First-principles data

According to MACE-MPA-0+D3(BJ) (machine-learned potential), Sb$_{2}$OS$_{2}$ (Cmc2$_{1}$, no. 36) has a conventional cell volume of 424.0 Å³, a number of formula units Z of 4 and a volume per atom of 21.20 Å³.